Simulation summary

crystal  space group  functional  remark  ratio of maximum to minimum directional lattice thermal conductivity at 300 K from the Boltzmann transport equation with r2SCAN+U  smallest principal value of the lattice thermal conductivity tensor at 300 K from the Boltzmann transport equation with r²SCAN+U [W m⁻¹ K⁻¹]  r2SCAN+U BTE lattice thermal conductivity κ_lat at 300 K, averaged over x, y and z [W m⁻¹ K⁻¹]  orientationally averaged lattice contribution to the thermal conductivity for a crystallite size of 20 nm at 300 K (DFT+U, r2SCAN functional) [W m⁻¹ K⁻¹]
NbV3O8  Cm  Boltzmann equation in r²SCAN+U  without scattering by spins  1.64  5.24  6.49  2.87